formula, symmetry, case, functional, remark, result, measured
spinel CdEr₂S₄, -, using the r²SCAN-relaxed structure, G0W0@HSE06, 4f levels left out, calculated band gap Eg 2.96 eV, band gap 1.8 eV (spinel)
Zr₂HfS₆, No. 12, -, HSE06+D3(BJ), -, calculated band gap Eg 1.70 eV, -
Pd₂Na, No. 227, -, DFT (r2SCAN), -, net magnetic moment μ 0.00 Bohr magnetons per atom, -
TbNi2Si2, I4/mmm, -, DFT (r2SCAN), -, electron-phonon coupling strength 0.41; relative contribution of the three lowest phonon branches to λ 26 %; SC transition temperature with 4f magnetism ignored 0.44 K; SC transition temperature including gap anisotropy in the absence of 4f moments 0.60 K; McMillan Tc neglecting 4f magnetic moments 0.51 K; Allen-Dynes superconducting critical temperature in the absence of 4f moments 0.52 K, -
ordered CdTe₀.₅S₀.₅, No. 115, -, r2SCAN+rVV10 and r2SCAN, signs depend on the cell's orientation, piezoelectric coefficient e15 0.17 C m⁻²; piezoelectric coefficient e31 0.19 C m⁻², -
V₃BiPb₃O₁₂, No. 9, -, vdW-DF2, -, E_f -2.25 eV per atom, -
SnAu₄Sb, No. 1, -, DFT (r2SCAN), -, number of electrons in occupied 5d states per Au atom 9.7; EF-referenced center of mass of the occupied Au 5d partial DOS -4.64 eV; number of electrons in occupied 5s states per Sn atom 1.7; EF-referenced center of mass of the occupied Sn 5s partial DOS -7.29 eV; number of electrons in occupied 5p states per Sn atom 2.7; EF-referenced center of mass of the occupied Sn 5p partial DOS -3.66 eV, -
BaSbO(BO3), Pnma, "N on O's site, site 8d at 0.21 0.51 0.39", r2SCAN with HSE06 band edges, -, "E_ZPL (electron capture, initial charge 0) 3.04 eV; E_rel (e⁻ capture at q = 0) 1.23 eV; avg. phonon energy (e⁻ capture at q = 0) 59 meV; lower bound on the Huang–Rhys factor S for electron capture in charge state 0 21.0; classical ΔEb for nonradiative electron capture at charge 0 0.67 eV; emission peak energy for radiative electron capture in charge state 0 1.81 eV", -
Ga₄CdAs₄S, No. 160, "V_S, under the most favorable growth conditions for the defect", r2SCAN with HSE06 band edges, -, "defect formation energy ΔHD,q (q = +2, EF = EV) 1.24 eV; defect formation energy ΔHD,q (q = +1, EF = EV) 1.67 eV; defect formation energy ΔHD,q (q = 0, EF = EV) 1.14 eV; defect formation energy ΔHD,q (q = -1, EF = EV) 2.23 eV; defect formation energy ΔHD,q (q = -2, EF = EV) 3.55 eV", -
PbSi5Ge6, P3m1, at 1.5 GPa, DFT (r2SCAN), -, density of states N(E) averaged over approximately EF ± 0.4 eV 0.137 states/eV per atom, -
BiBO3, P21/c, -, DFT (r2SCAN), -, mass density 6.77 g/cm³; energy relative to competing phases -1 meV atom⁻¹; E_coh per atom 5.35 eV per atom, -
barium trisulfide, No. 113, "(101) slab, S-terminated, with Ba beneath", r2SCAN+rVV10, -, outward displacement of the outermost S atoms relative to the slab centre 0.02 angstrom, -
Cu₂PtIr₃B₃, No. 38, -, DFT (r2SCAN), -, G-modulus 89.3 GPa; E 240 GPa; Poisson's ratio ν 0.34; mass density 15.1 g/cm³; bulk modulus (K) 251 GPa; A^U 0.34, -
Nb8Al, Fmmm, -, DFT (r2SCAN), -, density of states N(E) averaged over approximately EF ± 0.2 eV 0.943 states/eV per atom, -
AuPd₁₄Cr, No. 123, -, DFT (r2SCAN), -, chromium 3d density of states at the Fermi energy per eV per chromium atom 1.80; palladium 4d density of states at the Fermi energy per eV per palladium atom 1.36; gold 5d density of states at the Fermi energy per eV per gold atom 0.30, -
Pt(001)–bixbyite-type In₂O₃(110) interface, -, -, r2SCAN+rVV10, -, equilibrium interfacial distance d0 2.04 angstrom, -